DFT results

## Ga2InMg [No. 63]
r2SCAN results
average QTAIM charge of Mg: 1.50 e
average QTAIM charge of In: 0.11 e
average QTAIM charge of Ga: -0.81 e